* InAl₂Sb₃ (Cc): r2SCAN+rVV10 total magnetic moment per formula unit 0.00 μB
* LiZn2GaS4 (I-42m): DFT-r2SCAN total magnetic moment per formula unit 0.00 μB